With MS-PBEl, we obtain for ScTa2Ga4 (I4/mmm) (remark: doubtful: it includes the strain energy of another functional's geometry) a ΔEf of -0.42 eV/atom. With r²SCAN+D3(BJ)-ATM, we obtain for a (010)-oriented Mg2Cd2S3Se surface (Cm) (8.2 Å thick film) a surface energy σ of 0.58 J m-2. With r²SCAN, we obtain for CaMg5As4 (P-3m1) an energy separation between the two highest valence bands of 0.23 eV. Calculations on Ba3Mg2Zn (P4/mmm) with r²SCAN yield a calculated VBM–CBM gap of 0.00 eV. With PBEsol, we obtain for the neutral carbon vacancy (V_C) in TiTaC (P3m1) (pure-element reservoirs, 27-atom supercell) a formation energy of 2.41 eV. Calculations on a 2D sheet of BiAsSe3 with r²SCAN yield a CBM depth below vacuum of 4.89 eV. Calculations on InMo3Se3 (P6_3/m) with r²SCAN + spin-orbit coupling (remark: The undoped crystal's own electrons and holes change the coefficient by 10 μV/K or more up to 10²⁰ per cm³ at 300 K, up to 10²⁰ at 600 K and up to 10²⁰ at 900 K, and the second set's often at heavier doping and lower temperature too. Those values, of which some even have their sign reversed, hang on the overlap, and on giving electrons and holes the same relaxation time. r2SCAN can close a real gap. HSE06 gives these bands no gap) yield an intrinsic a-axis conductivity per unit relaxation time (σa/τ) at T = 300 K of 0.47 ×10¹⁸ per Ω m s, an intrinsic a-axis conductivity per unit relaxation time (σa/τ) at T = 600 K of 0.48 ×10¹⁸ per Ω m s, an intrinsic a-axis conductivity per unit relaxation time (σa/τ) at T = 900 K of 0.60 ×10¹⁸ per Ω m s, an undoped electrical conductivity over relaxation time along the c axis at 300 K of 180 ×10¹⁸ per Ω m s, an undoped electrical conductivity over relaxation time along the c axis at 600 K of 200 ×10¹⁸ per Ω m s and an undoped electrical conductivity over relaxation time along the c axis at 900 K of 200 ×10¹⁸ per Ω m s. Calculations on Ca2AgSbSe4 (P2/m) with r²SCAN+rVV10 shifted to the HSE06 gap yield a calculated absorption edge offset above Eg of 0.20 eV, an absorption threshold for vertical transitions at α = 10 μm⁻¹ of 2.33 eV, a direct absorption coefficient at 589 nm of 3.6 per μm and a photovoltaic efficiency limit of a 0.5 μm film from direct optical transitions of 24.8 %. Calculations on BaCo3V2O8(OH)2 (R-3m) with r²SCAN+U yield an effective mass of electrons in the (001) plane of 12 m₀ and an electron effective mass along the c axis of 19 m₀. Calculations on Sc3CuO (Cmcm) with r²SCAN yield a mean atomic volume of 16.1 Å^3/atom. With r²SCAN + spin-orbit coupling, we obtain for Ca2ZnSb2 (P2_1/c) an energy separation between the VBM and the split-off band of 0.65 eV, a valence-band spin splitting of 0.00 meV, a valence-band spin-splitting constant of 0.00 eV Å, a conduction-band spin splitting of 0.00 meV and a spin-splitting strength α in the conduction band of 0.00 eV Å. With r²SCAN+rVV10, we obtain for CsNiPaSe3 (P21/m) a principal EFG component Vzz at the Cs site of -7.98 ×10²¹ V/m², a cesium electric field gradient (EFG) asymmetry parameter of 0.61, a Cs quadrupolar coupling constant CQ (absolute value) of 0.662 MHz, a highest nuclear quadrupole resonance frequency of cesium of 0.136 MHz, a principal EFG component Vzz at the Ni site of 4.71 ×10²¹ V/m² and a nickel electric field gradient (EFG) asymmetry parameter of 0.84. With r²SCAN+rVV10, we obtain for a (100)-oriented Sr3Cl2F4 surface (Amm2) a surface energy σ of 0.60 J m-2. With r²SCAN with HSE06 band edges, we obtain for C on P's site in Ga8As7P (F-43m) a charge-state transition level (-1/0) referenced to the VBM of 0.03 eV and a charge-state transition level (-1/0) under the CBM of 1.46 eV. With r²SCAN, we obtain for ScRuH3 (Cmc2_1) a number of electrons in occupied 3d states per Sc atom of 1.8, a VBM-referenced center of mass of the occupied Sc 3d partial DOS of -2.70 eV, a number of electrons in occupied 4d states per Ru atom of 7.5, a VBM-referenced center of mass of the occupied Ru 4d partial DOS of -2.10 eV, a number of electrons in occupied 1s states per H atom of 1.2 and a VBM-referenced center of mass of the occupied H 1s partial DOS of -5.70 eV. With SevenNet-l3i5 (machine-learned potential), we obtain for LaPdInGa2 (I-4m2) (constrained to the LaPdHgGa2 lattice) a lowest Γ-point phonon frequency excluding acoustic modes (imaginary reported as negative) of 21.69 cm-1.